{"compound": "AuBiAs6P8", "space_group": "#62", "method": "DFT (r2SCAN)", "net moment [μB per atom]": 0.00}
{"compound": "CaHg2B6O12", "space_group": "#2", "method": "hybrid DFT (HSE06)", "net moment [μB per atom]": 0.00}
{"compound": "iron(III) oxyhydroxide", "space_group": "#198", "method": "r2SCAN+U", "energy of formation [eV per atom]": -1.38, "experiment": "Fe2O3(H2O) (phase not stated): formation enthalpy = -267.2 kcal/mol (298 K)"}
{"compound": "Co(BF4)F", "space_group": "#15", "method": "r2SCAN+U", "net moment [μB per atom]": 0.00}